First-principles data

Al₄NAs₃ (Amm2) | r2SCAN+D4 | volume: 19.0 Å³ per atom
VMo4 (R-3m) | vdW-DF3-opt2 | calculated band gap: 0.00 eV
indium zirconium sulfide InZrS₂ (P3m1) | r2SCAN+rVV10 | field gradient Vzz (In): 7.95 ×10²¹ V/m² | field gradient's asymmetry (In): 0.00 | quadrupole coupling size (In): 148 MHz | highest NQR line (In): 24.7 MHz | field gradient Vzz (Zr): -2.62 ×10²¹ V/m² | field gradient's asymmetry (Zr): 0.00
intermetallic HfPd₃Pt₄ (Immm) | r2SCAN | shear modulus: 81.6 GPa | Young's modulus: 218 GPa | Poisson ratio: 0.34 | density: 17.1 g/cm³ | hydrostatic bulk modulus: 226 GPa | universal anisotropy index: 0.64